With DFT-r2SCAN, we obtain for ordered Ga0.5Al1.5O3 [No. 2] a cell volume of 192.0 Å³ and a number of atoms in the cell of 20.
With r2SCAN+rVV10, we obtain for wurtzite beryllium telluride a unit cell volume of 90.20 Å³ and a number of formula units Z of 2.
Calculations on Sn3C2Ge [No. 119] with revPBE yield a unit cell volume of 252.5 Å³ and a number of formula units Z of 2.
Calculations on SbNbTe4 [No. 74] with DFT-PBEsol yield a volume of the conventional unit cell (Z = 4) of 738.7 Å³.
Calculations on Mg2SnGeO6 [R3] with rigid-ion Morse (force field) yield a unit cell volume (hexagonal axes) of 319.8 Å³, a number of formula units Z of 3 and a volume per atom of 10.66 Å³.
Calculations on WPd4 [No. 139] with DFT (LDA) yield a volume of the conventional unit cell of 143.6 Å³, a number of atoms in the cell of 10 and a volume per atom of 14.36 Å³.
With DFT-r2SCAN, we obtain for La2CoNi2 [C2/m] a unit cell volume (Z = 4) of 419.4 Å³.
Calculations on SrPtSn [No. 198] with SG4 yield a cell volume (Z = 4) of 334.4 Å³ and a volume per atom of 27.86 Å³.
With r2SCAN+D4, we obtain for InGaAl3P5 [No. 44] a unit-cell volume of 424.8 Å³ and a number of formula units Z of 2.
With DFT-r2SCAN, we obtain for Ga7N3Sb2As2 [No. 1] a conventional cell volume (Z = 1) of 255.9 Å³.
With DFT-HSE06, we obtain for PdGeF6 [R-3] a conventional cell volume (hexagonal axes) of 321.8 Å³ and a number of formula units Z of 3.
Calculations on LuCo2Si2 [I4/mmm] with DFT-PBEsol yield a volume of the conventional unit cell of 137.4 Å³ and a number of formula units Z of 2.
With MEAM (force field), we obtain for body-centered cubic titanium a volume of the unit cell (2 atoms) of 34.84 Å³ and a volume per atom of 17.42 Å³.
With PET-OMAD-S (machine-learned potential), we obtain for Ge9C [No. 160] a volume of the conventional unit cell (hexagonal axes) of 615.3 Å³, a number of atoms in the cell of 30 and a volume per atom of 20.51 Å³.
Calculations on Hf3N4 (hafnium(IV) nitride) [No. 166] with DFT (LDA) yield a unit-cell volume (hexagonal axes) of 242.8 Å³ and a number of formula units Z of 3.
With DFT-PBEsol, we obtain for Ta2Mo4RuIr [Pmmm] a conventional cell volume (8 atoms) of 124.6 Å³.
Calculations on GaBC [No. 187] with MACE-MPA-0 (machine-learned potential) (remark: doubtful: it relaxed to a cell whose proportions differ from the given one's by over 8%) yield a conventional cell volume of 34.86 Å³, a number of atoms in the cell of 3 and a volume per atom of 11.62 Å³.
Calculations on α-tantalum hemicarbide [No. 164] with DFT (LDA) yield a volume of the conventional unit cell (3 atoms) of 40.08 Å³.
With DFT-r2SCAN, we obtain for Ag5Cl [P-3m1] a conventional cell volume (Z = 1) of 108.7 Å³.
With DFT-r2SCAN, we obtain for NbV3Pd8 [No. 47] a volume of the conventional unit cell (12 atoms) of 177.0 Å³.
With DFT-HSE06, we obtain for LiAlO2 [Aem2] a volume of the unit cell of 327.0 Å³, a number of atoms in the cell of 32 and a volume per atom of 10.22 Å³.
With rev-vdW-DF2, we obtain for TaNiSi2 [No. 139] a conventional cell volume (8 atoms) of 108.4 Å³.
Calculations on AlPS4 (aluminum thiophosphate) [No. 23] with DFT (LDA) (remark: doubtful: it relaxed to a cell whose proportions differ from the given one's by over 8%) yield a unit cell volume (Z = 2) of 265.9 Å³.
With DFT-r2SCAN, we obtain for Sc2ZrCo4Ge4 [No. 71] a volume of the conventional unit cell of 331.5 Å³, a number of formula units Z of 2 and a volume per atom of 15.07 Å³.
Calculations on rock-salt InAs [Fm-3m] with PBE+D3(BJ) yield a unit-cell volume of 183.4 Å³, a number of formula units Z of 4 and a volume per atom of 22.92 Å³.
With LAK, we obtain for Ba20Ca20Mg18Al3P39 [Cm] a volume of the conventional unit cell (200 atoms) of 5364 Å³.
Calculations on AuAg [No. 221] with MS2 yield a volume of the unit cell (Z = 1) of 33.99 Å³ and a volume per atom of 16.99 Å³.
With DFT-r2SCAN, we obtain for Ti2TaNi2Al5 [No. 127] a volume of the conventional unit cell (20 atoms) of 293.2 Å³.
Calculations on Mo2WSe6 [No. 8] with GFN1-xTB (tight binding) (remark: doubtful: it relaxed to a cell whose proportions differ from the given one's by over 8%) yield a cell volume of 350.2 Å³ and a number of formula units Z of 2.
With MS0, we obtain for SrZnOS (strontium zinc oxysulfide) [No. 186] a cell volume (Z = 2) of 155.1 Å³.
With DFT-r2SCAN, we obtain for LaHf2In3 [No. 123] a volume of the conventional unit cell of 147.2 Å³ and a number of formula units Z of 1.
With DFT-r2SCAN, we obtain for CaIn7Sn [Cm] a unit-cell volume (Z = 2) of 483.7 Å³ and a volume per atom of 26.87 Å³.